Computed values

crystal	space group	theory	E$_{f}$ [eV/atom]
Sm$_{2}$Cr$_{2}$Co$_{15}$	R-3m, no. 166	r²SCAN	0.03